DFT results

monoclinic Al2CuNi4 in P21/m was studied in DFT-r2SCAN, where its copper electric field gradient (Vzz) equals -0.91 ×10²¹ V/m², its asymmetry parameter η of the Cu EFG tensor equals 0.83, its Cu quadrupolar coupling magnitude equals 4.82 MHz and its highest nuclear quadrupole resonance frequency of copper equals 2.67 MHz.
Te_i in tetradymite Bi2Te2S was studied in r2SCAN+rVV10 with HSE06 band edges (remark: further charges may be stable), where its ZPL position for electron capture by a center of charge +2 equals 0.41 eV, its relaxation energy for electron capture in charge state +2 equals 0.31 eV, its average phonon energy for electron capture in charge state +2 equals 13 meV, its lower limit of the Huang-Rhys parameter for electron capture at q = +2 equals 24.6 and its classical barrier for nonradiative electron capture in the +2 charge state equals 0.01 eV.